First-principles data

Task: estimate the r²SCAN+D3(BJ) result for N₂O (Pnma, no. 62) (P = 2 GPa) (remark: without LO-TO splitting).
Answer: top optical phonon 2350 cm-1

Q: What does r²SCAN with hybrid band edges give for a gallium nitride channel with a Zr₀.₈Zn₀.₂O₁.₈ dielectric (remark: a learned potential made the glass; this method failed a lab check: barrier for electrons)?
A: The electron barrier is 1.496 eV.

Q: What does r2SCAN meta-GGA give for ScNb₃P₆O₂₄ (R3, no. 146) (T/K = 300)?
A: The frequency below which heat is carried in 100 nm grains (50%) is 80 cm-1.

Task: estimate the r2SCAN meta-GGA result for wurtzite BeS.
Answer: lowest optical phonon at the zone centre (negative if imaginary) 165.8 cm⁻¹, mean lattice thermal conductivity at 300 K 120.8 W/(m K), lattice thermal conductivity across the c axis at 300 K 122.5 W/(m K), lattice thermal conductivity along the c axis at 300 K 117.3 W/(m K) and mean lattice thermal conductivity at 300 K with a single isotope of each element 129.7 W/(m K)

Q: What does r²SCAN + SOC give for WSrBa₂O₆ (Fm3̄m, no. 225)?
A: The valence spin splitting is 0.00 meV, the valence spin splitting coefficient α is 0.00 eV Å, the conduction spin splitting is 0.00 meV and the conduction spin splitting coefficient α is 0.00 eV Å.

Q: What does r²SCAN+rVV10 give for Mg6SnBi2 (Immm)?
A: The interband ε2 (3 eV) is 24 and the interband ε2 (5 eV) is 4.7.

Task: estimate the r²SCAN + SOC result for Al₂MgTe₄ (R3̄m, no. 166).
Answer: valence spin splitting 0.00 meV, valence spin splitting coefficient α 0.00 eV Å, conduction spin splitting 0.00 meV and conduction spin splitting coefficient α 0.00 eV Å

Q: What does GGA-PBEsol give for Nb3Ge5As (C2)?
A: The bulk modulus is 156 GPa.

Task: estimate the r²SCAN+rVV10 result for Bi₂Ga₂Rb (I4/mmm, no. 139).
Answer: nearest neighbours (Ga–Bi) 2.87 Å and nearest neighbours (Rb–Bi) 3.92 Å

Task: estimate the r²SCAN+rVV10 result for TlTmTe2 (R-3m).
Answer: energy of formation -1.21 eV/atom

Task: estimate the HSE06 hybrid DFT result for a C(N) center in AlN (remark: C_N(+4) may not be converged).
Answer: metastable transition level above valence band (+4/+3) 0.43 eV and metastable transition level below conduction band (+4/+3) 5.16 eV

Task: estimate the r²SCAN+rVV10 result for Nd₅Sb₃ (P6₃/mcm, no. 193).
Answer: electrons outside the atoms per formula unit 0.07

Task: estimate the r²SCAN+rVV10 result for Cs4OAt2 (Pbam).
Answer: density 4.86 g/cm³ and energy above competing phases 89 meV/atom

Q: What does r²SCAN with HSE06 band edges give for a F(O) center in MgSr₂BaSi₂O₈ (P3̄m1, no. 164) (Wyckoff position 2d (1/3, 2/3, 1.0))?
A: The transition level above valence band (+1/-1) is 5.21 eV and the transition level below conduction band (+1/-1) is 1.45 eV.

Q: What does r2SCAN meta-GGA give for NbV (Cmmm, no. 65)?
A: The lowest optical phonon at the zone centre (negative if imaginary) is 138.5 cm⁻¹.

Task: estimate the r²SCAN + SOC result for Nb₂Cs₅S₄Cl₉ (Immm, no. 71).
Answer: undoped carriers of each sign (900 K) 6e+15 per cm³

Task: estimate the r²SCAN+rVV10 result for LiSrB2 (P4/mmm).
Answer: volume 20.8 Å³/atom

Q: What does r2SCAN meta-GGA give for the (011) surface of NaCuZr2F11 (P-1) (ending in half a plane of F over 2 F, from the bulk band edges)?
A: The surface ionization energy is 7.83 eV.

Task: estimate the HSE06 hybrid DFT result for ordered Sr₀.₇₅Ca₀.₂₅F₂ (I4/mmm, no. 139).
Answer: energy of formation -4.07 eV/atom

Q: What does r2SCAN meta-GGA give for Bi₃TlO₄Br₂ (Amm2, no. 38)?
A: The energy of formation is -1.23 eV/atom.

Task: estimate the r2SCAN meta-GGA result for Zn2GaSbN4 (I-4).
Answer: shear modulus 81 GPa and Young's modulus 208 GPa

Task: estimate the r2SCAN meta-GGA result for Se in place of Ge at the interface of GaAs on Ge(001) (1.55×10¹⁴ per cm²).
Answer: energy relative to the main interface site (in place of Ge, in the interior of Ge) 0.37 eV, energy relative to the main interface site (in place of Ge, in the seventh atomic layer of Ge) 0.36 eV, energy relative to the main interface site (in place of Ge, in the third atomic layer of Ge) 0.37 eV and energy relative to the main interface site (in place of Ge, in the second atomic layer of Ge) 0.00 eV

Task: estimate the r2SCAN meta-GGA result for MgCu₂O₄ (I4₁/a, no. 88) (T/K = 600).
Answer: lattice thermal conductivity 3.1 W/(m K), isotopically pure lattice thermal conductivity 3.1 W/(m K), lattice thermal conductivity in 100 nm grains 2.7 W/(m K), lattice thermal diffusivity 0.78 mm²/s, isochoric heat capacity 3.97 MJ/(m³ K) and heat capacity weighted anharmonic linewidth percent of frequency 5.2

Q: What does r2SCAN meta-GGA give for BiAu₃Ca₂ (Pmm2, no. 25)?
A: The elastic constant (C44) is 22.5 GPa, the elastic constant (C55) is 15.1 GPa and the elastic constant (C66) is 21.4 GPa.